Calculated properties

When Y<sub>3</sub>CuGeSe<sub>7</sub> [P6<sub>3</sub>, no. 173] is calculated with r²SCAN, the energy of formation is -1.5 eV/atom.
When Na2MnGeO4 [Pc] is calculated with r2SCAN+U and HSE06, the elastic constant (C44) is 32.0 GPa, the elastic constant (C55) is 34.3 GPa, the elastic constant (C66) is 21.8 GPa, the elastic constant (C15) is -0.2 GPa, the elastic constant (C25) is -0.9 GPa and the elastic constant (C35) is 0.4 GPa.